Computed values

Bi2ClLuO4 (P4/mmm, no. 123), (001) surface by DFT (r2SCAN) => surface energy 0.39 J/m²